Simulation summary

Pd5Au2Zn2 (C2/m) was studied in r²SCAN, where its states at the Fermi level per eV per atom of its element (Pd 4d) equals 0.37, its states at the Fermi level per eV per atom of its element (Au 5d) equals 0.089 and its states at the Fermi level per eV per atom of its element (Zn 3d) equals 0.005.

Mg$_4$Ag (R-3m) was studied in r²SCAN, where its states at the Fermi level per eV per atom of its element (Ag 4d) equals 0.032.

Ta$_4$AuGaC$_2$ (P-6m2) was studied in r²SCAN, where its states at the Fermi level per eV per atom of its element (Ta 5d) equals 0.55, its states at the Fermi level per eV per atom of its element (Au 5d) equals 0.13, its states at the Fermi level per eV per atom of its element (Ga 4s) equals 0.007, its states at the Fermi level per eV per atom of its element (Ga 4p) equals 0.094 and its states at the Fermi level per eV per atom of its element (C 2p) equals 0.046.

NiSn (Pbam) was studied in r²SCAN, where its states at the Fermi level per eV per atom of its element (Ni 3d) equals 0.36, its states at the Fermi level per eV per atom of its element (Sn 5s) equals 0.050 and its states at the Fermi level per eV per atom of its element (Sn 5p) equals 0.22.

Within r²SCAN, La$_2$Cu$_3$Sn$_6$ (Cmcm) is found to have a states at the Fermi level per eV per atom of its element (La 5d) of 0.40, a states at the Fermi level per eV per atom of its element (La 4f) of 0.093, a states at the Fermi level per eV per atom of its element (Cu 3d) of 0.095, a states at the Fermi level per eV per atom of its element (Sn 5s) of 0.037 and a states at the Fermi level per eV per atom of its element (Sn 5p) of 0.26.

C14 TaCo$_2$ (P6$_3$/mmc) was studied in r²SCAN, where its states at the Fermi level per eV per atom of its element (Ta 5d) equals 1.34 and its states at the Fermi level per eV per atom of its element (Co 3d) equals 0.87.

Within r²SCAN, Sr$_2$IrPt$_3$Si$_4$ (P-4m2) is found to have a states at the Fermi level per eV per atom of its element (Sr 4d) of 0.36, a states at the Fermi level per eV per atom of its element (Ir 5d) of 0.46, a states at the Fermi level per eV per atom of its element (Pt 5d) of 0.22 and a states at the Fermi level per eV per atom of its element (Si 3p) of 0.32.

Within r²SCAN, Ca$_2$PdZn$_4$Ga$_3$ (P-4m2) is found to have a states at the Fermi level per eV per atom of its element (Ca 3d) of 0.39, a states at the Fermi level per eV per atom of its element (Pd 4d) of 0.24, a states at the Fermi level per eV per atom of its element (Zn 3d) of 0.013, a states at the Fermi level per eV per atom of its element (Ga 4s) of 0.039 and a states at the Fermi level per eV per atom of its element (Ga 4p) of 0.56.

V$_2$NiPt$_3$ (Cmmm) was studied in r²SCAN, where its states at the Fermi level per eV per atom of its element (V 3d) equals 1.40, its states at the Fermi level per eV per atom of its element (Ni 3d) equals 0.91 and its states at the Fermi level per eV per atom of its element (Pt 5d) equals 0.43.

Sc$_2$GaP (Cmcm) was studied in r²SCAN, where its states at the Fermi level per eV per atom of its element (Sc 3d) equals 0.71, its states at the Fermi level per eV per atom of its element (Ga 4s) equals 0.016, its states at the Fermi level per eV per atom of its element (Ga 4p) equals 0.30 and its states at the Fermi level per eV per atom of its element (P 3p) equals 0.050.

Within r²SCAN, ZrPd$_2$Pt$_5$ (Fmmm) is found to have a states at the Fermi level per eV per atom of its element (Zr 4d) of 0.32, a states at the Fermi level per eV per atom of its element (Pd 4d) of 0.63 and a states at the Fermi level per eV per atom of its element (Pt 5d) of 0.88.

Within r²SCAN, Sr3HfRuO7 (I4mm) is found to have a states at the Fermi level per eV per atom of its element (Sr 4d) of 0.028, a states at the Fermi level per eV per atom of its element (Hf 5d) of 0.035, a states at the Fermi level per eV per atom of its element (Ru 4d) of 1.71 and a states at the Fermi level per eV per atom of its element (O 2p) of 0.11.

Within r²SCAN, V$_5$Mo (C2/m) is found to have a states at the Fermi level per eV per atom of its element (V 3d) of 1.07 and a states at the Fermi level per eV per atom of its element (Mo 4d) of 0.44.

Within r²SCAN, YSc$_2$Ga$_9$ (P4/mmm) is found to have a states at the Fermi level per eV per atom of its element (Y 4d) of 0.43, a states at the Fermi level per eV per atom of its element (Sc 3d) of 0.55, a states at the Fermi level per eV per atom of its element (Ga 4s) of 0.12 and a states at the Fermi level per eV per atom of its element (Ga 4p) of 0.24.

Within r²SCAN, ScNi4B (P6/mmm) is found to have a states at the Fermi level per eV per atom of its element (Sc 3d) of 0.35, a states at the Fermi level per eV per atom of its element (Ni 3d) of 0.37 and a states at the Fermi level per eV per atom of its element (B 2p) of 0.24.

CaCu3V4O12 (R-3) was studied in r²SCAN+U, where its states at the Fermi level per eV per atom of its element (Ca 3d) equals 0.005, its states at the Fermi level per eV per atom of its element (Cu 3d) equals 0.028, its states at the Fermi level per eV per atom of its element (V 3d) equals 0.18 and its states at the Fermi level per eV per atom of its element (O 2p) equals 0.024.

ScNi$_2$B$_4$ (Immm) was studied in r²SCAN, where its states at the Fermi level per eV per atom of its element (Sc 3d) equals 0.57, its states at the Fermi level per eV per atom of its element (Ni 3d) equals 0.82 and its states at the Fermi level per eV per atom of its element (B 2p) equals 0.27.

Sc6Sb3TeSe2 (C2/m) was studied in r²SCAN, where its states at the Fermi level per eV per atom of its element (Sc 3d) equals 0.85, its states at the Fermi level per eV per atom of its element (Sb 5s) equals 0.004, its states at the Fermi level per eV per atom of its element (Sb 5p) equals 0.083, its states at the Fermi level per eV per atom of its element (Te 5s) equals 0.007, its states at the Fermi level per eV per atom of its element (Te 5p) equals 0.079 and its states at the Fermi level per eV per atom of its element (Se 4p) equals 0.047.

Within r²SCAN, CaIr2In3 (Cmcm) is found to have a states at the Fermi level per eV per atom of its element (Ca 3d) of 0.44, a states at the Fermi level per eV per atom of its element (Ir 5d) of 0.55, a states at the Fermi level per eV per atom of its element (In 5s) of 0.058 and a states at the Fermi level per eV per atom of its element (In 5p) of 0.40.

Within r²SCAN, MgMnAu2 (P4/mmm) is found to have a states at the Fermi level per eV per atom of its element (Mn 3d) of 0.36 and a states at the Fermi level per eV per atom of its element (Au 5d) of 0.058.

Within r²SCAN, Au$_7$ZnAl$_2$ (I4/mmm) is found to have a states at the Fermi level per eV per atom of its element (Au 5d) of 0.084, a states at the Fermi level per eV per atom of its element (Zn 3d) of 0.004 and a states at the Fermi level per eV per atom of its element (Al 3p) of 0.42.

CoHf6N4 (Cmcm) was studied in r²SCAN, where its states at the Fermi level per eV per atom of its element (Co 3d) equals 0.56, its states at the Fermi level per eV per atom of its element (Hf 5d) equals 0.40 and its states at the Fermi level per eV per atom of its element (N 2p) equals 0.081.

strontium digallide (Imma) was studied in r²SCAN, where its states at the Fermi level per eV per atom of its element (Sr 4d) equals 0.12, its states at the Fermi level per eV per atom of its element (Ga 4s) equals 0.031 and its states at the Fermi level per eV per atom of its element (Ga 4p) equals 0.13.

Within r²SCAN, Y4CoZn3 (P4/mmm) is found to have a states at the Fermi level per eV per atom of its element (Y 4d) of 0.95, a states at the Fermi level per eV per atom of its element (Co 3d) of 0.21 and a states at the Fermi level per eV per atom of its element (Zn 3d) of 0.018.